According to r2SCAN+rVV10, BaMg2Bi2 (space group P-3m1) has a unit cell volume (5 atoms) of 168.9 Å³.
According to PET-OMat-S (machine-learned potential), MnFeNi2 (space group I4/mmm) has a cell volume V of 90.28 Å³, a number of atoms in the cell of 8 and a volume per atom of 11.29 Å³.
At the DFT (r2SCAN) level, Cs2ThTeO6 (space group Fm-3m) shows a cell volume (Z = 4) of 642.8 Å³.
At the DFT (r2SCAN) level, HfWN2 (space group P-6m2) shows a volume of the unit cell of 43.36 Å³ and a number of formula units Z of 1.
At the DFT (r2SCAN) level, CoNiSb6 (space group C2/m) shows a volume of the conventional unit cell of 758.7 Å³, a number of formula units Z of 4 and a volume per atom of 23.71 Å³.
According to MEAM (force field), CoNiFe6 (space group Cmmm) has a volume of the unit cell (16 atoms) of 185.5 Å³.
At the r2SCAN+D4 level, SiH2Cl2 (space group Cmc2_1) shows a unit-cell volume of 446.0 Å³, a number of formula units Z of 4 and a volume per atom of 22.30 Å³.
At the DFT (r2SCAN) level, SnGeO4 (space group I4_1/a) shows a unit-cell volume of 248.4 Å³ and a number of formula units Z of 4.
At the DFT (r2SCAN) level, YPtAuZn (space group R3m) shows a volume of the unit cell (hexagonal axes) of 233.6 Å³ and a number of formula units Z of 3.
According to SevenNet-l3i5 (machine-learned potential), SrO4 (space group C2/c) has a cell volume (20 atoms) of 256.6 Å³.
According to r2SCAN+SOC, YPdAu4 (space group R3m) has a unit cell volume (hexagonal axes) of 338.6 Å³ and a number of formula units Z of 3.
At the AM05 level, Zr6AuSn (space group Pm-3) shows a unit cell volume (8 atoms) of 166.5 Å³.
According to DFT-PBEsol, V6FeNi (space group Pm-3) has a unit cell volume of 97.12 Å³, a number of atoms in the cell of 8 and a volume per atom of 12.14 Å³.
According to DFT (r2SCAN), DySc2Bi (space group Cmcm) has a conventional cell volume (Z = 4) of 423.0 Å³.
At the DFT-PBEsol level, MgIn2Se2Te2 (space group C2) shows a volume of the unit cell of 438.3 Å³ and a number of formula units Z of 2.
According to DFT (r2SCAN), CsIn3O5 (space group Pnma) has a cell volume V of 564.8 Å³ and a number of atoms in the cell of 36.
According to MACE-MPA-0 (machine-learned potential), Co2Ag3Ni3 (space group Amm2) has a conventional cell volume of 218.5 Å³ and a number of atoms in the cell of 16.
According to DFT (r2SCAN), CaSc7O4 (space group R3m) has a volume of the unit cell (hexagonal axes, 36 atoms) of 576.4 Å³.
At the DFT (r2SCAN) level, VRh2Sn (space group I4/mmm) shows a volume of the conventional unit cell (Z = 2) of 121.9 Å³ and a volume per atom of 15.24 Å³.
At the TM level, BaGaPO (space group P3m1) shows a cell volume V of 86.03 Å³, a number of formula units Z of 1 and a volume per atom of 21.51 Å³.
At the DFT (r2SCAN) level, Nb2AlSn3 (space group Fdd2) shows a volume of the unit cell of 1054 Å³ and a number of atoms in the cell of 48.
According to DFT-PBE, LiFe3O5 (space group Cc) has a conventional cell volume (Z = 4) of 461.5 Å³.
According to MACE-MPA-0 (machine-learned potential), ZnHgBa4Cu2O8 (space group I4/mmm) has a cell volume of 591.6 Å³, a number of formula units Z of 2 and a volume per atom of 18.49 Å³.
According to DFT (r2SCAN), YGaAl2 (space group P4/mmm) has a cell volume (Z = 1) of 76.16 Å³ and a volume per atom of 19.04 Å³.
At the mBEEF level, MoAg (space group R-3m) shows a volume of the unit cell (hexagonal axes, Z = 3) of 96.10 Å³.
At the DFT (r2SCAN) level, cheremnykhite (Pb3Zn3V2TeO14) shows a volume of the unit cell of 335.3 Å³, a number of formula units Z of 1 and a volume per atom of 14.58 Å³.
At the r2SCAN+SOC level, GaAl5N5As (space group Cm) shows a cell volume V (24 atoms) of 290.5 Å³.
At the DFT (r2SCAN) level, WSb2O6 (space group Pc) shows a conventional cell volume of 256.9 Å³ and a number of formula units Z of 2.
At the DFT (r2SCAN) level, Cd3HgMgSe5 (space group Cm) shows a unit cell volume (40 atoms) of 1138 Å³.
At the DFT (r2SCAN) level, Rb3TlTa2S2Br10 (space group Pmm2) shows a cell volume V of 580.6 Å³, a number of formula units Z of 1 and a volume per atom of 32.26 Å³.
At the OFR2 level, TaW4 (space group R-3m) shows a cell volume V (hexagonal axes, 15 atoms) of 241.3 Å³.
At the hybrid DFT (HSE06) level, Rb2InBiBr6 (space group R3) shows a conventional cell volume (hexagonal axes) of 1243 Å³ and a number of atoms in the cell of 30.